| Compound | Symmetry | Theory | Result |
|---|---|---|---|
| GeO9Rb2Si3 | P63/m, #176 | r2SCAN | isochoric molar heat capacity at 50 K 48 J/(mol K); isochoric molar heat capacity at 100 K 110 J/(mol K); isochoric molar heat capacity at 200 K 198 J/(mol K); isochoric molar heat capacity at 298 K 252 J/(mol K); isochoric molar heat capacity at 600 K 327 J/(mol K); isochoric molar heat capacity at 1000 K 356 J/(mol K) |
| La2NiRh2 | Cmce, #64 | r2SCAN | ΔE_hull 53 meV per atom; E_coh 5.29 eV atom⁻¹; D(E_F) 0.45 per eV per atom; bare Sommerfeld coefficient 5.25 mJ/(mol K²); density 8.73 g/cm³ |
| CSnV2 | Ama2, #40 | PBEsol+DMFT | γ_el 11.884 mJ/(mol K²) |
| Ni3PtTe8 | C2/m | r²SCAN+rVV10 | ΔE_hull 9 meV per atom; E_coh 3.69 eV atom⁻¹; D(E_F) 0.52 per eV per atom; bare Sommerfeld coefficient 14.6 mJ/(mol K²); density 8.28 g/cm³; formation energy with SOC -0.274 eV atom⁻¹ |
| CCo4Fe2Ge2 | I4/mmm, #139 | r2SCAN | ΔE_hull 216 meV per atom; E_coh 4.81 eV atom⁻¹; D(E_F) 0.23 per eV per atom; bare Sommerfeld coefficient 4.77 mJ/(mol K²); density 8.43 g/cm³ |
| L10 PtV | - | PBEsol+DMFT | γ_el 4.434 mJ/(mol K²) |
| AlB6Ga2Mn6 | C2/m, #12 | PBEsol+DMFT | γ_el 56.10 mJ/(mol K²) |
| CoIr2Ga3 | P4/mmm | r2SCAN | ΔE_hull 53 meV per atom; E_coh 4.95 eV atom⁻¹; D(E_F) 0.23 per eV per atom; bare Sommerfeld coefficient 3.30 mJ/(mol K²); density 13.71 g/cm³; formation energy with SOC -0.346 eV atom⁻¹ |
| CuAg6 | I4/mmm | r2SCAN | ΔE_hull 35 meV per atom; E_coh 2.98 eV atom⁻¹; D(E_F) 0.27 per eV per atom; bare Sommerfeld coefficient 4.41 mJ/(mol K²); density 10.25 g/cm³ |
| Ba6AgI5 | C2/m | r²SCAN+rVV10 | ΔE_hull 0.0 meV per atom; E_coh 3.34 eV atom⁻¹; D(E_F) 0.52 per eV per atom; bare Sommerfeld coefficient 14.8 mJ/(mol K²); density 5.15 g/cm³; formation energy with SOC -1.345 eV atom⁻¹ |
| TaTi3W | C2/m, #12 | r2SCAN | ΔE_hull 63 meV per atom; E_coh 5.97 eV atom⁻¹; D(E_F) 1.19 per eV per atom; bare Sommerfeld coefficient 14.05 mJ/(mol K²); density 9.97 g/cm³; formation energy with SOC 0.026 eV atom⁻¹ |
| Fe3W4N8 | C2/m | r2SCAN | ΔE_hull 34 meV per atom; E_coh 6.00 eV atom⁻¹; D(E_F) 0.27 per eV per atom; bare Sommerfeld coefficient 9.6 mJ/(mol K²); density 10.99 g/cm³; formation energy with SOC -0.370 eV atom⁻¹ |